* Ag-Ga-Al compound Ag3GaAl4 (space group R-3m): r²SCAN volume of the unit cell (hexagonal axes, 24 atoms) 397.0 Å³
* 4H-ZnS (space group P63mc): PET-MAD-S 1.6+D3(BJ) (machine-learned potential) volume of the unit cell (Z = 4) 154.3 Å³
* gold antimonide (AuSb) (space group Pnma): SevenNet-l3i5 (machine-learned potential) volume of the unit cell (Z = 4) 186.3 Å³
* Nb-W-Mo compound NbWMo (space group P3m1): PET-OMat-S (machine-learned potential) volume of the unit cell (Z = 1) 49.91 Å³
* Zr3CN2 (space group P-6m2): r²SCAN volume of the unit cell 149.1 Å³, number of atoms in the cell 12, volume per atom 12.42 Å³
* Li-Ag compound Li5Ag3 (space group Cmmm): r²SCAN volume of the unit cell (Z = 2) 256.1 Å³
* sodium yttrium selenide (NaYSe2) (space group R-3m): GGA-PBE volume of the unit cell (hexagonal axes) 312.4 Å³, number of formula units Z 3, volume per atom 26.03 Å³
* PdAuIn2 (space group P-3m1): r²SCAN volume of the unit cell (Z = 1) 85.00 Å³
* Ge1 Rh2 Si1 Zn4 (space group P-6m2): MACE-MPA-0 (machine-learned potential) volume of the unit cell 121.9 Å³, number of formula units Z 1, volume per atom 15.23 Å³
* KMgI3 (space group P63/m): r2SCAN+rVV10 volume of the unit cell (10 atoms) 383.1 Å³, volume per atom 38.31 Å³
* Y-Au-In-Al compound YAu2InAl (space group P4/nmm): r²SCAN volume of the unit cell (Z = 2) 212.3 Å³
* silver niobium sulfide (Ag3NbS4) (space group P-43m): r²SCAN volume of the unit cell 220.9 Å³, number of atoms in the cell 8, volume per atom 27.61 Å³